First-principles data

Crystal & Symmetry & System & Functional & Result \\
\hline
Cd$_2$Cu$_4$SiGeS$_8$ & #6 & - & PBEsol & directional harmonic mean hole mass ⟨1/m$_h$*⟩⁻¹ 0.437 mₑ; shear modulus (VRH average) 30.05 GPa; VRH Young's modulus 80.30 GPa; highest zone-center phonon frequency of the computed cell 496.4 cm-1; ΔH$_{mix}$ relative to Cu$_2$CdSiS$_4$ (Pmn21) and Cu$_2$CdGeS$_4$ (Pmn21) 0.831 meV atom⁻¹; ν$_{VRH}$ 0.336 \\
C$_6$H$_3$Cl$_3$ & #15 & under an applied pressure of 4 GPa & LDA & directional harmonic mean hole mass ⟨1/m$_h$*⟩⁻¹ 1.418 mₑ \\